First-principles data

At the r²SCAN level, tetragonal Ra2CuScO4 [P4/mmm] shows a unit cell volume (8 atoms) of 140.9 Å³. At the GGA-PBEsol level, hcp cadmium metal [P6_3/mmc] shows a volume of the unit cell of 41.77 Å³, a number of atoms in the cell of 2 and a volume per atom of 20.89 Å³.